Simulation summary

BeLiN (P2$_{1}$/c), n-type conduction | r2SCAN + spin-orbit coupling | thermopower S with 1e+18 carriers/cm³ at 600 K -519 uV/K | thermopower S with 1e+19 carriers/cm³ at 600 K -323 uV/K | thermopower S with 1e+20 carriers/cm³ at 600 K -143 uV/K
Sn$_{2}$Te$_{5}$ (C2/m), n-type conduction | r2SCAN + spin-orbit coupling (remark: The undoped crystal's own electrons and holes change the coefficient by 10 μV/K or more up to 10¹⁸ per cm³ at 300 K, up to 10¹⁹ at 600 K and up to 10²⁰ at 900 K, and the second set's often at heavier doping and lower temperature too. Those values, of which some even have their sign reversed, hang on the gap, and on giving electrons and holes the same relaxation time. r2SCAN usually makes a gap too narrow. HSE06 gives these bands a gap of 0.32 eV) | thermopower S with 1e+18 carriers/cm³ at 600 K 14 uV/K | thermopower S with 1e+19 carriers/cm³ at 600 K -193 uV/K | thermopower S with 1e+20 carriers/cm³ at 600 K -161 uV/K | thermopower S with 1e+21 carriers/cm³ at 600 K -90 uV/K
BeLi$_{2}$H$_{4}$ (P2$_{1}$/c), n-type conduction | HSE06 + spin-orbit coupling | thermopower S with 1e+18 carriers/cm³ at 600 K -548 uV/K | thermopower S with 1e+19 carriers/cm³ at 600 K -351 uV/K | thermopower S with 1e+20 carriers/cm³ at 600 K -170 uV/K | thermopower S with 1e+21 carriers/cm³ at 600 K -50 uV/K
Rb2CO3 (P21/c), holes | r2SCAN + spin-orbit coupling (remark: The holes are so heavy that they may hop rather than move in bands, which the calculation assumes) | thermopower S with 1e+18 carriers/cm³ at 600 K 815 uV/K | thermopower S with 1e+19 carriers/cm³ at 600 K 617 uV/K | thermopower S with 1e+20 carriers/cm³ at 600 K 418 uV/K | thermopower S with 1e+21 carriers/cm³ at 600 K 217 uV/K